DFT results

crystal	symmetry	case	functional	computed electronic band gap [eV]
Au7Sn	Fm-3m, No. 225	at the lattice parameters of Pt7Sn	DFT (PBEsol)	0.00